{"formula": "orthorhombic LaFeO3 (100) on top of tetragonal CdZnTe2 (100) [zincblende (110)]", "xc": "r²SCAN+rVV10", "work of separation [J/m²]": 0.649, "shortest distance across [Å]": 1.96, "interface dipole [eV]": -0.629}
{"formula": "Cr(110) on Ti-ended Ti3AlC2(0001) (312 MAX structure)", "xc": "r²SCAN+rVV10", "work of separation [J/m²]": 4.22, "work of adhesion (at most twice the metal's surface energy) [J/m²]": 4.22, "spacing [Å]": 2.44}